{"formula": "MgRh4Si6", "sg": "I-42m", "xc": "DFT-r2SCAN", "DOS(E_F) [per eV per atom]": 0.11}
{"formula": "monoclinic Zn2Pd4Ti3", "sg": "C2/m, monoclinic", "xc": "DFT-r2SCAN", "DOS(E_F) [per eV per atom]": 0.49}
{"formula": "rhombohedral Ni9MoMg2", "sg": "R3m, rhombohedral", "xc": "DFT-r2SCAN", "DOS(E_F) [per eV per atom]": 0.65}
{"formula": "V5MnFe6", "sg": "Cmmm", "xc": "DFT-r2SCAN", "DOS(E_F) [per eV per atom]": 0.70}